Computed values

According to r²SCAN-L, CaSc3 (P-6m2) has a unit-cell volume of 110.2 Å³ and a number of atoms in the cell of 4. According to DFT (r2SCAN), PdAuO2 (P2/m) has a cell volume V of 55.07 Å³, a number of atoms in the cell of 4 and a volume per atom of 13.77 Å³. According to DFT (PBEsol), CaSnO3 (R3m) has a unit cell volume (hexagonal axes, Z = 3) of 199.7 Å³ and a volume per atom of 13.31 Å³. At the DFT (PBE) level, InGaNAs (R3m) shows a cell volume (hexagonal axes) of 238.0 Å³ and a number of formula units Z of 3.